{"formula": "intermetallic VMn2Zn", "sg": "P4/mmm, No. 123", "xc": "r2SCAN with spin–orbit coupling", "V orbital magnetic moment (spin quantization axis along c) [μB]": -0.020, "orbital moment μL of V for spins parallel to the a axis [μB]": -0.022}
{"formula": "intermetallic ScCrZn4", "sg": "F-43m, No. 216", "xc": "r2SCAN with spin–orbit coupling", "orbital moment μL of Cr for spins parallel to the a axis [μB]": -0.019}
{"formula": "intermetallic NbCoRhPd", "sg": "Pmmm, No. 47", "xc": "r2SCAN with spin–orbit coupling", "orbital magnetic moment of niobium with spins along the b axis [μB]": -0.007, "orbital magnetic moment of cobalt with spins along the b axis [μB]": 0.059}
{"formula": "FePd4PtP", "sg": "P4/mmm", "xc": "r2SCAN with spin–orbit coupling", "Pd orbital magnetic moment (spin quantization axis along c) [μB]": 0.009, "orbital moment μL of Pd for spins parallel to the a axis [μB]": 0.006}
{"formula": "Li3SrMnN3 (lithium strontium manganese nitride)", "sg": "R-3, No. 148", "xc": "r2SCAN with spin–orbit coupling", "Mn orbital magnetic moment (spin quantization axis along c) [μB]": -0.011, "orbital moment μL of Mn for spins parallel to the a axis [μB]": -0.010}
{"formula": "intermetallic TaNbVMo", "sg": "F-43m, No. 216", "xc": "r2SCAN with spin–orbit coupling", "orbital magnetic moment of niobium with spins along [1 −1 1] [μB]": -0.010, "orbital magnetic moment of niobium with spins along [110] [μB]": -0.005}
{"formula": "Zr3Fe8Sn", "sg": "R3m", "xc": "r2SCAN with spin–orbit coupling", "Sn orbital magnetic moment (spin quantization axis along c) [μB]": 0.004}
{"formula": "Mg2Co3Zn", "sg": "R-3m", "xc": "r2SCAN with spin–orbit coupling", "Co orbital magnetic moment (spin quantization axis along c) [μB]": 0.083, "orbital moment μL of Co for spins parallel to the a axis [μB]": 0.062}
{"formula": "intermetallic CrCoRuGa", "sg": "F-43m, No. 216", "xc": "r2SCAN with spin–orbit coupling", "orbital magnetic moment of cobalt with spins along [1 −1 1] [μB]": 0.040}
{"formula": "Ca2FePt2", "sg": "Immm", "xc": "r2SCAN with spin–orbit coupling", "Pt orbital magnetic moment (spin quantization axis along c) [μB]": 0.055, "orbital moment μL of Pt for spins parallel to the a axis [μB]": 0.037}
{"formula": "SrCa2CrF8", "sg": "Pmmm", "xc": "r2SCAN with spin–orbit coupling", "orbital moment μL of Cr for spins parallel to the a axis [μB]": -0.044}
{"formula": "intermetallic CoNiZnAl", "sg": "P4mm, No. 99", "xc": "r2SCAN with spin–orbit coupling", "Ni orbital magnetic moment (spin quantization axis along c) [μB]": 0.002, "orbital moment μL of Ni for spins parallel to the a axis [μB]": 0.010}
{"formula": "VFeRu2", "sg": "Fm-3m", "xc": "r2SCAN with spin–orbit coupling", "orbital moment μL of V for spins parallel to the a axis [μB]": 0.006, "orbital moment μL of Fe for spins parallel to the a axis [μB]": 0.051, "orbital moment μL of Ru for spins parallel to the a axis [μB]": 0.020}
{"formula": "ZrFeRhSi2 (zirconium iron rhodium silicide)", "sg": "I-4m2, No. 119", "xc": "r2SCAN with spin–orbit coupling", "orbital magnetic moment of zirconium with spins along the b axis [μB]": -0.001, "orbital magnetic moment of iron with spins along the b axis [μB]": 0.055}
{"formula": "Co3MnO8 (cobalt manganese oxide)", "sg": "P6_3mc, No. 186", "xc": "r2SCAN with spin–orbit coupling", "Co orbital magnetic moment (spin quantization axis along c) [μB]": 0.017, "Mn orbital magnetic moment (spin quantization axis along c) [μB]": -0.013, "orbital moment μL of Co for spins parallel to the a axis [μB]": 0.040, "orbital moment μL of Mn for spins parallel to the a axis [μB]": -0.015}
{"formula": "intermetallic Ni6Pt5Cu", "sg": "Immm, No. 71", "xc": "r2SCAN with spin–orbit coupling", "orbital moment μL of Cu for spins parallel to the a axis [μB]": -0.001}
{"formula": "ScMg2Co", "sg": "P4mm", "xc": "r2SCAN with spin–orbit coupling", "Co orbital magnetic moment (spin quantization axis along c) [μB]": 0.042, "orbital moment μL of Sc for spins parallel to the a axis [μB]": -0.005, "orbital moment μL of Co for spins parallel to the a axis [μB]": 0.051}
{"formula": "AgZnCrF6 (silver zinc chromium fluoride)", "sg": "P-31c, No. 163", "xc": "r2SCAN with spin–orbit coupling", "Cr orbital magnetic moment (spin quantization axis along c) [μB]": -0.027, "orbital magnetic moment of chromium with spins along [1 −1 0] [μB]": -0.026}
{"formula": "intermetallic MgV2Pt9", "sg": "P4/mmm, No. 123", "xc": "r2SCAN with spin–orbit coupling", "V orbital magnetic moment (spin quantization axis along c) [μB]": 0.048, "orbital moment μL of V for spins parallel to the a axis [μB]": 0.037}
{"formula": "intermetallic VCr3Rh4", "sg": "I4/mmm, No. 139", "xc": "r2SCAN with spin–orbit coupling", "V orbital magnetic moment (spin quantization axis along c) [μB]": -0.013, "orbital moment μL of V for spins parallel to the a axis [μB]": -0.015}
{"formula": "ScZrFe", "sg": "C2/m", "xc": "r2SCAN with spin–orbit coupling", "orbital magnetic moment of zirconium with spins along the b axis [μB]": -0.005}
{"formula": "intermetallic Zr2Co3Pt", "sg": "R-3m, No. 166", "xc": "r2SCAN with spin–orbit coupling", "Zr orbital magnetic moment (spin quantization axis along c) [μB]": -0.010, "Co orbital magnetic moment (spin quantization axis along c) [μB]": 0.061, "Pt orbital magnetic moment (spin quantization axis along c) [μB]": 0.006, "orbital moment μL of Zr for spins parallel to the a axis [μB]": -0.015, "orbital moment μL of Co for spins parallel to the a axis [μB]": 0.075, "orbital moment μL of Pt for spins parallel to the a axis [μB]": 0.014}
{"formula": "intermetallic Hf3FeIr2", "sg": "Cmmm, No. 65", "xc": "r2SCAN with spin–orbit coupling", "Fe orbital magnetic moment (spin quantization axis along c) [μB]": 0.040, "orbital magnetic moment of iron with spins along the b axis [μB]": 0.030}
{"formula": "intermetallic VNi14Ga", "sg": "P4/mmm, No. 123", "xc": "r2SCAN with spin–orbit coupling", "V orbital magnetic moment (spin quantization axis along c) [μB]": -0.014, "orbital moment μL of V for spins parallel to the a axis [μB]": -0.007}